PtIrBa₆ (space group No. 148) was studied in DFT-r2SCAN (remark: metallic, and in good metals electrons carry most of the heat), where its Pugh's ratio B/G equals 1.77, its longitudinal speed of sound equals 2.25 km/s, its v_t equals 1.28 km/s, its Debye sound velocity v_D equals 1.42 km/s, its Debye temperature equals 116 K and its minimum lattice thermal conductivity equals 0.20 W m-1 K-1.
SnMnZnO₄ (space group No. 91) was studied in r²SCAN+U, where its magnitude of the Mn quadrupole coupling constant equals 10.2 MHz, its position of the highest-frequency peak in the manganese NQR spectrum equals 2.84 MHz, its principal component of the electric field gradient at the tin site equals 2.74 ×10²¹ V/m² and its η of the EFG at Sn equals 0.02.